Calculated properties

DFT (r2SCAN) run on Li3Ru4O8 (R3m) finished: formation energy = -1.34 eV per atom
DFT (r2SCAN) run on Y7Pt3 (P6_3mc) finished: electrons per atom (filled shells, Y 4d) = 2.0, band centre from the Fermi level (filled shells, Y 4d) = -1.82 eV, electrons per atom (filled shells, Pt 5d) = 9.0, band centre from the Fermi level (filled shells, Pt 5d) = -3.74 eV
DFT (r2SCAN) run on LiGeTaO5 (P2_1/c) finished: hole mass (at 4° from the normal to the bc plane) = 1.7 m_e, hole mass (at 4° from c) = 4.5 m_e, hole mass (along b) = 15 m_e
r2SCAN+DMFT at 600 K with a fixed double counting run on Fe2TiGa (Fm-3m), double counting: fixed, kelvin: 600 finished: magnetic ions' share of the states at the poorer edge of the gap by DMFT, taken as 0 if there is no gap or a wide band sets it = 0.00 %
r2SCAN+rVV10 run on amorphous Ge30As32Te38 (at.%) (remark: a learned potential made the glass) finished: harmonic heat capacity (100 K) = 0.194 J/(g K), harmonic heat capacity (150 K) = 0.227 J/(g K), harmonic heat capacity (200 K) = 0.242 J/(g K), harmonic heat capacity (250 K) = 0.249 J/(g K), harmonic heat capacity (300 K) = 0.254 J/(g K), harmonic heat capacity (400 K) = 0.258 J/(g K)
DFT (r2SCAN) run on Bi2Ga2Al2O9 (Pbam) finished: electrons per atom (filled shells, Bi 6s) = 1.7, band centre from the valence band top (filled shells, Bi 6s) = -7.96 eV, electrons per atom (filled shells, Bi 6p) = 1.4, band centre from the valence band top (filled shells, Bi 6p) = -3.21 eV, electrons per atom (filled shells, Ga 4s) = 0.5, band centre from the valence band top (filled shells, Ga 4s) = -5.76 eV
r2SCAN+rVV10 run on C7H10N2O2 (P-1) finished: bulk modulus = 14 GPa
DFT (r2SCAN) run on Nb4C2PS (P-6m2) finished: field gradient Vzz (C) = 0.46 ×10²¹ V/m², field gradient's asymmetry (C) = 0.00, field gradient Vzz (P) = -1.07 ×10²¹ V/m², field gradient's asymmetry (P) = 0.00, field gradient Vzz (S) = 3.37 ×10²¹ V/m², field gradient's asymmetry (S) = 0.00
PBEsol on HSE06 bands + SOC run on tetragonal PbTiO3 (P4mm), holes finished: conductivity mass at 300 K = 0.58 m_e, density of states mass of all valleys at 300 K = 1.0 m_e, effective density of states at 300 K = 2.6 ×10¹⁹ per cm³, modelled Seebeck coefficient at 1e18 per cm3 at 300 K = 440 μV/K, electronic permittivity = 5.60, static permittivity = 41.9
r2SCAN+rVV10 run on KTeS3 (P-1) finished: energy above hull = 17 meV/atom, cohesive energy = 3.05 eV/atom, density = 3.10 g/cm³, formation energy with spin-orbit coupling = -0.508 eV/atom
DFT (PBEsol) run on Ti3MoRu2 (P4/mmm), substitutional Ag on the Ru site (Ag_Ru), on 1 of 8 sublattice sites finished: density of states within about 0.4 eV of the Fermi level = 0.688 states/eV per atom
r2SCAN+U run on FeCrO3 (R-3) finished: elastic constant (C11) = 376 GPa, elastic constant (C12) = 172 GPa, elastic constant (C13) = 148 GPa, elastic constant (C33) = 322 GPa, elastic constant (C44) = 106 GPa, elastic constant (C14) = 6.6 GPa
DFT (r2SCAN) run on Zr2Ir5Ga (Pbam) finished: electrons per atom (filled shells, Zr 4d) = 3.0, band centre from the Fermi level (filled shells, Zr 4d) = -3.57 eV, electrons per atom (filled shells, Ir 5d) = 7.9, band centre from the Fermi level (filled shells, Ir 5d) = -3.12 eV, electrons per atom (filled shells, Ga 4s) = 1.1, band centre from the Fermi level (filled shells, Ga 4s) = -7.63 eV
HSE06 + SOC run on K3BaCu7S6 (C2/m), conduction-band electrons finished: Seebeck coefficient at 600 K (doping 1e+18 per cm³) = -561 μV/K, Seebeck coefficient at 600 K (doping 1e+19 per cm³) = -363 μV/K, Seebeck coefficient at 600 K (doping 1e+20 per cm³) = -167 μV/K, Seebeck coefficient at 600 K (doping 1e+21 per cm³) = -28 μV/K
r2SCAN+U+rVV10 run on MoSe6ICl6 (P-1) finished: effective density of valence states at 300 K = 7.9e+19 per cm³, distance to the next valence band of its spin = 0.10 eV, distance to the valence top of the other spin = 0.02 eV
r2SCAN shifted to the HSE06 gap run on AgSO3 (P2_1/c) finished: onset of direct absorption at 1 per μm = 5.05 eV, calculated onset above band gap = 0.23 eV, onset of direct absorption at 10 per μm = 5.83 eV, direct absorption at 589 nm = 0.00 per μm, efficiency of an ideal solar cell 0.5 μm thick by direct absorption = 0.0 %